Calculated properties

compound  symmetry  functional  result
BiIn  P4/nmm  r2SCAN+rVV10  cell volume V 122.0 Å³; number of formula units Z 2
Rh<sub>3</sub>BaB<sub>2</sub>  P6/mmm  optB88-vdW  unit cell volume (6 atoms) 85.96 Å³
Cd<sub>3</sub>Y<sub>4</sub>F<sub>18</sub>  I-43m  r²SCAN  conventional cell volume 610.0 Å³; number of atoms in the cell 50
ScZrFe10  Pmmm  r²SCAN  cell volume 166.7 Å³; number of formula units Z 1
HfPdPtAu  F222  r²SCAN  unit cell volume 265.1 Å³; number of atoms in the cell 16
AlScN<sub>2</sub>  R-3m  PET-OMat-S (machine-learned potential)  unit-cell volume (hexagonal axes, 24 atoms) 239.7 Å³
Hg<sub>5</sub>S<sub>4</sub>Te  I-4m2  MACE-MPA-0 (machine-learned potential)  unit cell volume (20 atoms) 579.9 Å³
B6N3SbP2  P31m  GFN1-xTB (tight binding)  volume of the conventional unit cell 120.3 Å³; number of atoms in the cell 12